First-principles data

Calculations on C12H12F6N2O4Si (space group P21/c) with r2SCAN+rVV10 shifted to the HSE06 gap yield a refractive index at long wavelengths of 1.66, an electronic permittivity of 2.76, a refractive index at 589 nm of 1.69, a birefringence at long wavelengths of 0.172, a birefringence at 589 nm of 0.182 and a Abbe number of 28.